compound & space group & theory & remark & net magnetic moment [μB/formula unit] \\
\hline
La$_{2}$CaTe$_{4}$ & I$\bar{4}$2d & r2SCAN+rVV10 & - & 0.00 \\
NiPtFeMn & Pmmm & WC & another spin order may be lower & 7.05 \\
InTiY$_{2}$N & P4/mmm & r2SCAN+SOC & - & 1.82 \\
Cu$_{3}$BaO$_{4}$ & Cmmm & r2SCAN-L & doubtful; other calculations of this phase find no net moment & 0.99 \\
aluminum tetraoxycarbide & Cmc2$_{1}$ & DFT-r2SCAN & - & 0.00 \\
AuNi$_{4}$Y & F$\bar{4}$3m & DFT-r2SCAN & - & 1.38 \\
Ag$_{5}$BrF$_{4}$ & R$\bar{3}$m & r2SCAN+rVV10 & - & 0.00 \\
PbHf$_{12}$CaGe$_{4}$C$_{6}$ & P$\bar{6}$ & DFT-r2SCAN & the magnetic order is undecided & 1.28 \\
PbCrSr$_{2}$O$_{6}$ & Fm$\bar{3}$m & DFT-r2SCAN & another spin order may be lower & 2.0 \\
TiHfN & C2/m & DFT-r2SCAN & - & 0.00 \\
CuSO4 & F-43m & DFT-HSE06 & another spin order may be lower & 1.00 \\
Hf10TaNbSi20As4 & P-1 & DFT-r2SCAN & - & 0.00 \\
Zn$_{2}$TeO$_{5}$ & C2/c & DFT-r2SCAN & - & 0.00 \\
ThCdLa$_{2}$O$_{6}$ & R$\bar{3}$m & DFT-HSE06 & - & 0.00 \\
strontium sulphide & Pm$\bar{3}$m & DFT-HSE06 & - & 0.00 \\
Co$_{2}$MnScC & P4/mmm & DFT-PBEsol & other calculations of this phase find no net moment & 1.97 \\